AlI6InNa4 in C2/m, #12 by r²SCAN => mean distance from Al to its 6 nearest neighbours 3.325 Å, mean distance from In to its 6 nearest neighbours 3.419 Å